Simulation summary

Q: What does r²SCAN give for Tl2Pt(CN)4 (P21/c)?
A: The theoretical minimum vertical gap between the valence and conduction bands is 2.92 eV and the theoretical E_g^SOC is 2.57 eV.

Task: estimate the r²SCAN result for K2MgPuO6 (Fm-3m).
Answer: theoretical minimum vertical gap between the valence and conduction bands 0.52 eV and theoretical E_g^SOC 0.25 eV

Q: What does r²SCAN give for ErTaO4 (P2/c) (remark: 4f levels left out)?
A: The theoretical minimum vertical gap between the valence and conduction bands is 4.98 eV, the theoretical E_g^SOC is 4.53 eV and the theoretical minimum direct band gap with spin-orbit coupling is 4.90 eV.

Q: What does HSE06 give for C3H6ClN3 (P21/c)?
A: The theoretical minimum vertical gap between the valence and conduction bands is 5.88 eV and the theoretical E_g^SOC is 5.78 eV.

Task: estimate the HSE06 result for C13H18O6 (C2).
Answer: theoretical minimum vertical gap between the valence and conduction bands 4.67 eV and theoretical E_g^SOC 4.66 eV

Task: estimate the HSE06 result for NaLiB4O7 (Fdd2).
Answer: theoretical minimum vertical gap between the valence and conduction bands 7.87 eV and theoretical E_g^SOC 7.87 eV

Task: estimate the HSE06 result for GeSi5 (Pbam).
Answer: theoretical minimum vertical gap between the valence and conduction bands 1.30 eV

Q: What does HSE06 give for Mg2HgF6 (P42/mnm)?
A: The theoretical minimum vertical gap between the valence and conduction bands is 5.27 eV.